formula  space group  case  functional  DD-RSH-CAM donor transition level below the conduction band minimum [eV]  defect acceptor level above the VBM (DD-RSH-CAM) [eV]  DD-RSH-CAM depth of the defect's deepest level from the nearer band edge [eV]
CsSrCl3  Pnma  Cs vacancy  the study of a defect in DD-RSH-CAM (with r2SCAN+rVV10's lattice and size correction)  6.67  2.39  2.39